Computed values

- Fe3IrPt6 [P21/m, no. 11]: r²SCAN sizes of spin moments (with spin-orbit coupling, Ir) 0.63 μB, sizes of spin moments (with spin-orbit coupling, Pt) 0.40 μB, net spin moment (with spin-orbit coupling) 12.67 μB per formula unit
- RbCoSbCl6 [P312, no. 149]: r²SCAN+U+rVV10 sizes of spin moments (with spin-orbit coupling, Co) 2.68 μB, net spin moment (with spin-orbit coupling) 3.00 μB per formula unit